Calculated properties

We ran PET-MAD-S 1.6 (machine-learned potential) on WRu2Si [P4/mmm] and found that its unit cell volume (4 atoms) is 53.79 Å³.

When TiMn₃RuP₄ [#12] is calculated with r²SCAN+rVV10, the unit cell volume is 513.7 Å³ and the number of atoms in the cell is 36.

We ran PBE+U on VTaO₄ [#115] and found that its unit cell volume is 61.65 Å³ and its number of atoms in the cell is 6.

We ran SG4 on Sc₄PdNi₃ [#166] and found that its unit cell volume (hexagonal axes) is 382.2 Å³ and its number of atoms in the cell is 24.

We ran PET-OMAD-S+D3(BJ) (machine-learned potential) on TlMgScI₂Br₄ [#5] and found that its unit cell volume is 573.6 Å³, its number of formula units Z is 2 and its volume per atom is 31.87 Å³.

We ran MACE-MPA-0 (machine-learned potential) on Pd3Cd [P63/mmc] and found that its unit cell volume (8 atoms) is 132.5 Å³ and its volume per atom is 16.56 Å³.

We ran revPBE on lanthanum aluminum germanide [#109] and found that its unit cell volume is 290.7 Å³ and its number of formula units Z is 4.

When Mg₄ZnTe₅ [#166] is calculated with r2SCAN, the unit cell volume (hexagonal axes) is 772.3 Å³ and the number of formula units Z is 3.

We ran r2SCAN on Al2Hf3N5 [R3m] and found that its unit cell volume (hexagonal axes, 60 atoms) is 675.6 Å³ and its volume per atom is 11.26 Å³.

We ran Hartree-Fock on MgCd4S2Se3 [R3m] and found that its unit cell volume (hexagonal axes, 30 atoms) is 868.3 Å³ and its volume per atom is 28.94 Å³.

When Li₃AuNb₈O₂₂ [#1] is calculated with r²SCANh, the unit cell volume is 413.4 Å³, the number of formula units Z is 1 and the volume per atom is 12.16 Å³.

When FePdNi4 [F-43m] is calculated with r2SCAN, the unit cell volume (Z = 4) is 282.1 Å³.

We ran PBE on CdP2O6 [I4122] and found that its unit cell volume is 1161 Å³, its number of formula units Z is 4 and its volume per atom is 32.26 Å³.

We ran r2SCAN on Y₂ZrC₃ [#12] and found that its unit cell volume is 182.2 Å³ and its number of atoms in the cell is 12.

We ran r2SCAN on Y2InH2 [I4/mmm] and found that its unit cell volume (10 atoms) is 175.1 Å³.

When Pb2HgSnSe4 [P2/m] is calculated with HSE06, the unit cell volume (8 atoms) is 218.3 Å³.

When gamma-titanium aluminide is calculated with EAM (force field), the unit cell volume (2 atoms) is 34.78 Å³ and the volume per atom is 17.39 Å³.

When potassium metasilicate [#14] is calculated with AM05 (remark: it relaxed far from the starting structure), the unit cell volume is 1251 Å³ and the number of atoms in the cell is 72.

When Li3Cu(CO3)(PO4) [P21/m] is calculated with r²SCAN+U, the unit cell volume (26 atoms) is 256.6 Å³.

We ran PBEsol on LaRuRhPt₃ [#74] and found that its unit cell volume (Z = 4) is 425.5 Å³.

When B2 MoW [#221] is calculated with LAK, the unit cell volume is 32.81 Å³, the number of atoms in the cell is 2 and the volume per atom is 16.40 Å³.

We ran PBE+D4 on Rb2MgZnF6 [P4/mmm] and found that its unit cell volume is 144.2 Å³ and its number of formula units Z is 1.

When titania [#181] is calculated with rigid-ion Morse (force field), the unit cell volume is 172.7 Å³ and the number of formula units Z is 3.

We ran r2SCAN on Y4Zr3O12 [P-1] and found that its unit cell volume (19 atoms) is 251.9 Å³ and its volume per atom is 13.26 Å³.